First-principles data

crystal; symmetry; functional; result
hexagonal Zr6AlTe2; P-62m, no. 189; r²SCAN; "ω_p 1.96 eV; Fermi-surface rms average of v_F 2.09 ×10⁵ m/s; product of electrical resistivity ρ and carrier mean free path λ 29.5 ×10⁻¹⁶ Ω m²; minimum plasma energy ħω_p 1.73 eV; maximum plasma energy ħω_p 2.07 eV; electrical resistivity times electron mean free path (ρ·λ) for transport along the best axis 26.9 ×10⁻¹⁶ Ω m²"
triclinic C10H7BrClNO; P-1, no. 2; r2SCAN+rVV10; "energy above the hull (EAH) 314 meV/atom; E_coh 5.03 eV per atom; density 1.91 g cm⁻³"